K₃Sr₂WO₆ [No. 2] was studied in DFT-HSE06, where its theoretical band gap equals 1.50 eV.
Within rev-vdW-DF2, HfSbS₄ [No. 12] is found to have a volume of 23.0 Å³/atom.